First-principles data

AuSnSb2 (#65) by PET-MAD-S 1.6 (machine-learned potential) => conventional cell volume (Z = 2) 207.6 Å³
1T-SnSe2 by r2SCAN+rVV10 => cell volume V (Z = 1) 78.99 Å³, volume per atom 26.33 Å³
MgCd2Se3 (P63mc) by r2SCAN => unit cell volume (Z = 2) 336.1 Å³, volume per atom 28.01 Å³
CoWP (#62) by PBE => cell volume V 146.5 Å³, number of formula units Z 4
Pb3VCl8 (#21) by r2SCAN+U+rVV10 => volume of the unit cell (24 atoms) 752.6 Å³, volume per atom 31.36 Å³
Hf2SiGeO8 (#119) by LDA => unit cell volume 261.7 Å³, number of formula units Z 2
CaPbBr4 (#14) by rev-vdW-DF2 => unit cell volume (12 atoms) 413.0 Å³
Be3CdZn3Te7 (#160) by PBEsol => conventional cell volume (hexagonal axes, Z = 3) 1100 Å³